Computed values

crystal; space group; functional; result
CuLa3Ni3; Cmcm, no. 63; DFT-r2SCAN; "interband ε2 (0.5 eV) 72; interband ε2 (0.75 eV) 54; interband ε2 (1 eV) 45; interband ε2 (1.25 eV) 35; interband ε2 (1.5 eV) 29; interband ε2 (2 eV) 23"
SmTl3; Pm-3m, no. 221; DFT-r2SCAN; "interband ε2 (0.5 eV) 111; interband ε2 (0.75 eV) 55; interband ε2 (1 eV) 40; interband ε2 (1.25 eV) 34; interband ε2 (1.5 eV) 28; interband ε2 (2 eV) 19"
1T-titanium diselenide; P-3m1, no. 164; r2SCAN+rVV10; "interband ε2 (3 eV) 6.7; interband ε2 (5 eV) 7.8"
Ag4InZn; C2/m, no. 12; DFT-r2SCAN; "interband ε2 (0.5 eV) 76; interband ε2 (0.75 eV) 37; interband ε2 (1 eV) 26; interband ε2 (1.25 eV) 19; interband ε2 (1.5 eV) 14; interband ε2 (2 eV) 9.5"
AlCa2Si3Zn4; P-4m2, no. 115; DFT-r2SCAN; "interband ε2 (3 eV) 22; interband ε2 (5 eV) 6.8"
CuGaMg; Imma, no. 74; DFT-r2SCAN; "interband ε2 (0.5 eV) 61; interband ε2 (0.75 eV) 71; interband ε2 (1 eV) 60; interband ε2 (1.25 eV) 51; interband ε2 (1.5 eV) 45; interband ε2 (2 eV) 24"
Co2CrOs; Cmcm, no. 63; DFT-r2SCAN; "interband ε2 (0.5 eV) 78; interband ε2 (0.75 eV) 56; interband ε2 (1 eV) 54; interband ε2 (1.25 eV) 42; interband ε2 (1.5 eV) 46; interband ε2 (2 eV) 54"
Ir3Ga; I4/mmm; DFT-r2SCAN; "interband ε2 (0.5 eV) 57; interband ε2 (0.75 eV) 51; interband ε2 (1 eV) 41; interband ε2 (1.25 eV) 47; interband ε2 (1.5 eV) 49; interband ε2 (2 eV) 40"
BaFe2P2; I4/mmm, no. 139; DFT-r2SCAN; "interband ε2 (3 eV) 7.0; interband ε2 (5 eV) 8.0"
BHf2Te; R-3m, no. 166; DFT-r2SCAN; "interband ε2 (0.5 eV) 5.7; interband ε2 (0.75 eV) 7.1; interband ε2 (1 eV) 8.2; interband ε2 (1.25 eV) 8.8; interband ε2 (1.5 eV) 10; interband ε2 (2 eV) 12"
BiIn2Sn; P4/mmm, no. 123; r2SCAN+rVV10; "interband ε2 (3 eV) 12; interband ε2 (5 eV) 1.8"
AsHf4Ni2P; Pm, no. 6; DFT-r2SCAN; "interband ε2 (3 eV) 13; interband ε2 (5 eV) 11"
chromium monosilicide (CrSi); P4/nmm, no. 129; DFT-r2SCAN; "interband ε2 (3 eV) 15; interband ε2 (5 eV) 20"
ScRuP; Pnma; DFT-r2SCAN; "interband ε2 (0.5 eV) 17; interband ε2 (0.75 eV) 23; interband ε2 (1 eV) 32; interband ε2 (1.25 eV) 23; interband ε2 (1.5 eV) 25; interband ε2 (2 eV) 20"
N2Sc2Zr; Immm, no. 71; DFT-r2SCAN; "interband ε2 (0.5 eV) 18; interband ε2 (0.75 eV) 15; interband ε2 (1 eV) 14; interband ε2 (1.25 eV) 15; interband ε2 (1.5 eV) 13; interband ε2 (2 eV) 14"
Y4Mg3Cd; P4/mmm; DFT-r2SCAN; "interband ε2 (0.5 eV) 27; interband ε2 (0.75 eV) 18; interband ε2 (1 eV) 16; interband ε2 (1.25 eV) 18; interband ε2 (1.5 eV) 21; interband ε2 (2 eV) 16"